amorphous Zn68Sn25Al7 oxide
functional: r²SCAN+rVV10
remark: a learned potential made the glass; this method failed its lab check; its conductivities tend to be low
Allen-Feldman thermal conductivity (100 K): 0.448 W/(m K)
Allen-Feldman thermal conductivity (150 K): 0.588 W/(m K)
Allen-Feldman thermal conductivity (200 K): 0.684 W/(m K)
Allen-Feldman thermal conductivity (250 K): 0.749 W/(m K)
Allen-Feldman thermal conductivity (400 K): 0.850 W/(m K)
Allen-Feldman thermal conductivity (500 K): 0.879 W/(m K)

Al0.51Si0.49O1.745 glass
functional: r²SCAN+rVV10
remark: a learned potential made the glass; this method failed its lab check; its conductivities tend to be low
Allen-Feldman thermal conductivity (100 K): 0.466 W/(m K)
Allen-Feldman thermal conductivity (150 K): 0.683 W/(m K)
Allen-Feldman thermal conductivity (200 K): 0.840 W/(m K)
Allen-Feldman thermal conductivity (250 K): 0.955 W/(m K)
Allen-Feldman thermal conductivity (400 K): 1.16 W/(m K)
Allen-Feldman thermal conductivity (500 K): 1.23 W/(m K)

SiLaOxNy glass (Si:La = 72:28, O:N = 31:69)
functional: r²SCAN+rVV10
remark: a learned potential made the glass; this method failed its lab check; its conductivities tend to be low
Allen-Feldman thermal conductivity (600 K): 0.995 W/(m K)

Si0.78La0.22O1.89 glass
functional: r²SCAN+rVV10
remark: a learned potential made the glass; this method failed its lab check; its conductivities tend to be low
Allen-Feldman thermal conductivity (600 K): 0.845 W/(m K)

amorphous Ge43Se40S17
functional: r²SCAN+rVV10
remark: a learned potential made the glass; this method failed its lab check; its conductivities tend to be low
Allen-Feldman thermal conductivity (100 K): 0.170 W/(m K)
Allen-Feldman thermal conductivity (150 K): 0.184 W/(m K)
Allen-Feldman thermal conductivity (200 K): 0.190 W/(m K)
Allen-Feldman thermal conductivity (250 K): 0.193 W/(m K)
Allen-Feldman thermal conductivity (400 K): 0.197 W/(m K)
Allen-Feldman thermal conductivity (500 K): 0.198 W/(m K)

Ge0.27As0.43Te0.3 glass
functional: r²SCAN+rVV10
remark: a learned potential made the glass; this method failed its lab check; its conductivities tend to be low
Allen-Feldman thermal conductivity (600 K): 0.159 W/(m K)

Sn0.71Si0.29O2 glass
functional: r²SCAN+rVV10
remark: a learned potential made the glass; this method failed its lab check; its conductivities tend to be low
Allen-Feldman thermal conductivity (600 K): 0.726 W/(m K)

B0.28C0.72 glass (2.901 g/cc)
functional: r²SCAN+rVV10
remark: a learned potential made the glass; this method failed its lab check; its conductivities tend to be low
Allen-Feldman thermal conductivity (600 K): 3.06 W/(m K)

Ga0.5In0.31W0.19O1.785 glass
functional: r²SCAN+rVV10
remark: a learned potential made the glass; this method failed its lab check; its conductivities tend to be low
Allen-Feldman thermal conductivity (100 K): 0.401 W/(m K)
Allen-Feldman thermal conductivity (150 K): 0.519 W/(m K)
Allen-Feldman thermal conductivity (200 K): 0.597 W/(m K)
Allen-Feldman thermal conductivity (250 K): 0.650 W/(m K)
Allen-Feldman thermal conductivity (400 K): 0.737 W/(m K)
Allen-Feldman thermal conductivity (500 K): 0.765 W/(m K)

Hf0.5Al0.28Si0.22O1.86 glass
functional: r²SCAN+rVV10
remark: a learned potential made the glass; this method failed its lab check; its conductivities tend to be low
Allen-Feldman thermal conductivity (100 K): 0.347 W/(m K)
Allen-Feldman thermal conductivity (150 K): 0.487 W/(m K)
Allen-Feldman thermal conductivity (200 K): 0.596 W/(m K)
Allen-Feldman thermal conductivity (250 K): 0.677 W/(m K)
Allen-Feldman thermal conductivity (400 K): 0.817 W/(m K)
Allen-Feldman thermal conductivity (500 K): 0.863 W/(m K)

Si–H glass (88 at.% Si and 12 at.% H, 2.258 g/cc)
functional: r²SCAN+rVV10
remark: a learned potential made the glass; this method failed its lab check; its conductivities tend to be low
Allen-Feldman thermal conductivity (100 K): 0.415 W/(m K)
Allen-Feldman thermal conductivity (150 K): 0.541 W/(m K)
Allen-Feldman thermal conductivity (200 K): 0.613 W/(m K)
Allen-Feldman thermal conductivity (250 K): 0.657 W/(m K)
Allen-Feldman thermal conductivity (400 K): 0.714 W/(m K)
Allen-Feldman thermal conductivity (500 K): 0.730 W/(m K)

HfLaOxNy glass (Hf:La = 74:26, O:N = 59:41)
functional: r²SCAN+rVV10
remark: a learned potential made the glass; this method failed its lab check; its conductivities tend to be low
Allen-Feldman thermal conductivity (600 K): 0.869 W/(m K)

amorphous Ga45In36Sn11Zn8 oxide
functional: r²SCAN+rVV10
remark: a learned potential made the glass; this method failed its lab check; its conductivities tend to be low
Allen-Feldman thermal conductivity (600 K): 0.907 W/(m K)

amorphous Al40Si30Mg23P7 oxide
functional: r²SCAN+rVV10
remark: a learned potential made the glass; this method failed its lab check; its conductivities tend to be low
Allen-Feldman thermal conductivity (600 K): 1.34 W/(m K)

HfYMgOxNy glass (Hf:Y:Mg = 62:20:18, O:N = 70:30)
functional: r²SCAN+rVV10
remark: a learned potential made the glass; this method failed its lab check; its conductivities tend to be low
Allen-Feldman thermal conductivity (600 K): 0.915 W/(m K)

amorphous Si49Al32P19 oxide
functional: r²SCAN+rVV10
remark: a learned potential made the glass; this method failed its lab check; its conductivities tend to be low
Allen-Feldman thermal conductivity (100 K): 0.443 W/(m K)
Allen-Feldman thermal conductivity (150 K): 0.614 W/(m K)
Allen-Feldman thermal conductivity (200 K): 0.733 W/(m K)
Allen-Feldman thermal conductivity (250 K): 0.820 W/(m K)
Allen-Feldman thermal conductivity (400 K): 0.975 W/(m K)
Allen-Feldman thermal conductivity (500 K): 1.03 W/(m K)

Ta0.56Ga0.3Hf0.14O2.13 glass
functional: r²SCAN+rVV10
remark: a learned potential made the glass; this method failed its lab check; its conductivities tend to be low
Allen-Feldman thermal conductivity (100 K): 0.349 W/(m K)
Allen-Feldman thermal conductivity (150 K): 0.465 W/(m K)
Allen-Feldman thermal conductivity (200 K): 0.551 W/(m K)
Allen-Feldman thermal conductivity (250 K): 0.615 W/(m K)
Allen-Feldman thermal conductivity (400 K): 0.726 W/(m K)
Allen-Feldman thermal conductivity (500 K): 0.763 W/(m K)

Zn0.7Sn0.18In0.12O1.24 glass
functional: r²SCAN+rVV10
remark: a learned potential made the glass; this method failed its lab check; its conductivities tend to be low
Allen-Feldman thermal conductivity (100 K): 0.469 W/(m K)
Allen-Feldman thermal conductivity (150 K): 0.605 W/(m K)
Allen-Feldman thermal conductivity (200 K): 0.697 W/(m K)
Allen-Feldman thermal conductivity (250 K): 0.759 W/(m K)
Allen-Feldman thermal conductivity (400 K): 0.853 W/(m K)
Allen-Feldman thermal conductivity (500 K): 0.880 W/(m K)

Sn0.54Ga0.23In0.14Zn0.09O1.725 glass
functional: r²SCAN+rVV10
remark: a learned potential made the glass; this method failed its lab check; its conductivities tend to be low
Allen-Feldman thermal conductivity (100 K): 0.455 W/(m K)
Allen-Feldman thermal conductivity (150 K): 0.608 W/(m K)
Allen-Feldman thermal conductivity (200 K): 0.715 W/(m K)
Allen-Feldman thermal conductivity (250 K): 0.789 W/(m K)
Allen-Feldman thermal conductivity (400 K): 0.906 W/(m K)
Allen-Feldman thermal conductivity (500 K): 0.942 W/(m K)

Zr0.89Ti0.11O2 glass
functional: r²SCAN+rVV10
remark: a learned potential made the glass; this method failed its lab check; its conductivities tend to be low
Allen-Feldman thermal conductivity (600 K): 1.25 W/(m K)

Hf0.54Zr0.33Al0.13O1.935 glass
functional: r²SCAN+rVV10
remark: a learned potential made the glass; this method failed its lab check; its conductivities tend to be low
Allen-Feldman thermal conductivity (600 K): 1.06 W/(m K)

amorphous Ge36P7Se51S6
functional: r²SCAN+rVV10
remark: a learned potential made the glass; this method failed its lab check; its conductivities tend to be low
Allen-Feldman thermal conductivity (100 K): 0.151 W/(m K)
Allen-Feldman thermal conductivity (150 K): 0.163 W/(m K)
Allen-Feldman thermal conductivity (200 K): 0.168 W/(m K)
Allen-Feldman thermal conductivity (250 K): 0.170 W/(m K)
Allen-Feldman thermal conductivity (400 K): 0.173 W/(m K)
Allen-Feldman thermal conductivity (500 K): 0.174 W/(m K)

Na2O–K2O–BaO–P2O5 glass (14.7 mol% Na2O, 16.2 mol% K2O, 18.4 mol% BaO, 50.7 mol% P2O5)
functional: r²SCAN+rVV10
remark: a learned potential made the glass; this method failed its lab check; its conductivities tend to be low
Allen-Feldman thermal conductivity (100 K): 0.292 W/(m K)
Allen-Feldman thermal conductivity (150 K): 0.340 W/(m K)
Allen-Feldman thermal conductivity (200 K): 0.369 W/(m K)
Allen-Feldman thermal conductivity (250 K): 0.391 W/(m K)
Allen-Feldman thermal conductivity (400 K): 0.433 W/(m K)
Allen-Feldman thermal conductivity (500 K): 0.449 W/(m K)

amorphous Si82Zr18 oxynitride with 67% N
functional: r²SCAN+rVV10
remark: a learned potential made the glass; this method failed its lab check; its conductivities tend to be low
Allen-Feldman thermal conductivity (600 K): 1.33 W/(m K)